Simulation summary

At the r²SCAN+rVV10 level, LiRbGe2Te3 (#176) (spin-paired calculation) shows a crystallographic density Dx of 4.33 g/cm^3 and a cohesive energy per atom of 3.06 eV per atom. According to r²SCAN+rVV10, amorphous Hf20.1Sc15.8O64 (remark: a learned potential made the glass) has a mass density ρm of 7.28 g/cm^3. At the r²SCAN+rVV10 level, amorphous In16.5Ga11Sn7.5Zn4.3O60.6 (remark: a learned potential made the glass) shows a dens. of 6.309 g/cm^3, a Young's modulus of 111.666 GPa, an average coordination number of the cations of 5.246, an average nearest-neighbor bond length of 2.063 Å and a formation energy per atom (E_form) of -1.821 eV per atom. According to r2SCAN, MgCd3S4 (Pmn21) has a crystallographic density Dx of 4.13 g/cm^3, an energy relative to competing phases of 5 meV/atom and a cohesive energy per atom of 3.10 eV per atom. According to r2SCAN, ZrBa4N4 (#2) has a crystallographic density Dx of 5.69 g/cm^3, an energy relative to competing phases of 20 meV/atom and a cohesive energy per atom of 4.68 eV per atom. According to r2SCAN, VTa3B4 (Pmm2) has a crystallographic density Dx of 12.30 g/cm^3, a ⟨dNN⟩ of 2.107 Å, a lattice constant a of 3.109 Å, a lattice parameter b of 3.235 Å, a unit-cell edge length c of 8.550 Å and a mean bond length between the V site and its 7 nearest neighbours of 2.355 Å. At the r2SCAN level, Ni5Fe7 (#123) shows a crystallographic density Dx of 8.37 g/cm^3, an energy relative to competing phases of 25 meV/atom, a cohesive energy per atom of 4.73 eV per atom and an electronic DOS g(EF) of 0.70 per eV per atom. At the r²SCAN+rVV10 level, MnPo (#216) shows a crystallographic density Dx of 6.46 g/cm^3, an energy relative to competing phases of 44 meV/atom and a cohesive energy per atom of 3.19 eV per atom. At the r²SCAN+rVV10 level, C12H14AgF6N6P (C2/c) shows a crystallographic density Dx of 2.21 g/cm^3. At the r2SCAN level, Al2Fe2YB (#123) shows a crystallographic density Dx of 5.01 g/cm^3, an energy relative to competing phases of 79 meV/atom, a cohesive energy per atom of 4.82 eV per atom and an electronic DOS g(EF) of 0.49 per eV per atom. At the r2SCAN level, erbium manganite (ErMnO3) (#62) shows a crystallographic density Dx of 8.14 g/cm^3 and an energy relative to competing phases of 18 meV/atom. Measurements on ErMnO3 (hexagonal, P63cm) find a density of 7.282 g/cm³ (X-ray diffraction). According to r²SCAN+rVV10, HoNaTe2 (#166) has a crystallographic density Dx of 5.99 g/cm^3 and an energy relative to competing phases of -109 meV/atom. At the r²SCAN+U level, nickel tellurite (NiTeO3) (#62) shows a crystallographic density Dx of 6.63 g/cm^3 and an energy relative to competing phases of 44 meV/atom. According to r²SCAN+rVV10, amorphous Al50Ba24Si18La8 oxynitride with 22% N (remark: a learned potential made the glass) has a mass density ρm of 4.01 g/cm^3. According to r2SCAN, BiGaO3 (R3c) has a crystallographic density Dx of 8.95 g/cm^3, an energy relative to competing phases of 51 meV/atom and a cohesive energy per atom of 4.38 eV per atom. According to HSE06, CuBa2LiO4 (#123) has a crystallographic density Dx of 5.608 g/cm^3, a ⟨dNN⟩ of 2.128 Å, a lattice constant a of 5.695 Å, a unit-cell edge length c of 3.736 Å and an average bond length from Ba to its 8 closest atoms of 2.750 Å. According to r2SCAN, TaTiMgN3 (#187) has a crystallographic density Dx of 8.14 g/cm^3, an energy relative to competing phases of 54 meV/atom, a cohesive energy per atom of 6.29 eV per atom and an electronic DOS g(EF) of 0.36 per eV per atom. According to r2SCAN, Al6NiCu5Se10S2 (#25) has a crystallographic density Dx of 4.61 g/cm^3, a cohesive energy per atom of 3.95 eV per atom and an electronic DOS g(EF) of 0.077 per eV per atom. At the r2SCAN level, K2GeTeO6 (#146) shows a crystallographic density Dx of 4.36 g/cm^3 and a cohesive energy per atom of 4.14 eV per atom. At the r²SCAN+rVV10 level, amorphous Al29Si6.9Y2.7O61.4 (remark: a learned potential made the glass) shows a dens. of 3.179 g/cm^3, a Young's modulus of 130.275 GPa, an average coordination number of the cations of 4.560, an average nearest-neighbor bond length of 1.830 Å and a formation energy per atom (E_form) of -3.210 eV per atom. According to r2SCAN, Al2Ni18Fe3B6 (#166) has a crystallographic density Dx of 7.88 g/cm^3, an energy relative to competing phases of 40 meV/atom, a cohesive energy per atom of 5.19 eV per atom and an electronic DOS g(EF) of 0.50 per eV per atom. At the r2SCAN level, Zr3TiFe8 (R3m) shows a crystallographic density Dx of 7.32 g/cm^3, an energy relative to competing phases of 2 meV/atom, a cohesive energy per atom of 5.13 eV per atom and an electronic DOS g(EF) of 0.61 per eV per atom. At the r²SCAN+D4 level, Sb4Te3 (#166) shows a crystallographic density Dx of 6.61 g/cm^3, an energy relative to competing phases of 121 meV/atom and an electronic DOS g(EF) of 0.112 per eV per atom. At the r2SCAN level, Pt4Cu3CaO12 (#204) shows a crystallographic density Dx of 9.46 g/cm^3. According to r2SCAN, CuVSi (#139) has a crystallographic density Dx of 6.29 g/cm^3, an energy relative to competing phases of 82 meV/atom, a cohesive energy per atom of 4.71 eV per atom and an electronic DOS g(EF) of 0.30 per eV per atom. According to PBEsol, AsPTe2S4 (#1) ((1+1) SL) has a crystallographic density Dx of 3.617 g/cm^3, a ⟨dNN⟩ of 2.242 Å, a lattice constant a of 4.762 Å, a lattice parameter b of 5.891 Å, a unit-cell edge length c of 8.527 Å and an average bond length from As to its 3 closest atoms of 2.295 Å. According to r2SCAN, CoFe7 (#123) has a crystallographic density Dx of 8.06 g/cm^3. At the r2SCAN level, lithium samarium molybdate (LiSmMo2O8) (#13) shows a crystallographic density Dx of 5.32 g/cm^3 and an energy relative to competing phases of 25 meV/atom. According to r²SCAN+rVV10, MgLu3As3Te (#129) has a crystallographic density Dx of 7.98 g/cm^3, an energy relative to competing phases of 26 meV/atom, a cohesive energy per atom of 4.91 eV per atom and an electronic DOS g(EF) of 0.06 per eV per atom. At the r²SCAN+rVV10 level, Te4O9 (#148) shows a crystallographic density Dx of 5.99 g/cm^3, an energy relative to competing phases of -5 meV/atom and a cohesive energy per atom of 3.83 eV per atom. As measured, it has a density of 5.9 g/cm³ (single crystal). According to r2SCAN, CaMgSi2Al (I-4m2) has a crystallographic density Dx of 2.462 g/cm^3, a ⟨dNN⟩ of 2.672 Å, a lattice constant a of 4.235 Å and a mean bond length between the Si site and its 5 nearest neighbours of 2.589 Å. At the r²SCAN+rVV10 level, amorphous Nb48La45Si7 oxide (remark: a learned potential made the glass) shows a dens. of 5.306 g/cm^3, a Young's modulus of 81.2 GPa, an average coordination number of the cations of 6.38, an average nearest-neighbor bond length of 2.242 Å and a formation energy per atom (E_form) of -3.31 eV per atom.